First-principles data

Pd7Se4(100) [P2_12_12]/HfS3(001) [P2_1/m], coincidence cell 2
functional: r²SCAN+rVV10 with HSE06 band edges
remark: this method failed a lab check: a barrier's change between two metals on one substrate
n-type Schottky barrier height: 0.243 eV
p-type Schottky barrier height: 1.70 eV

CeMn(PO4)2 in P-3m1, no. 164
functional: r²SCAN+U
electron effective mass: 38.00 m_0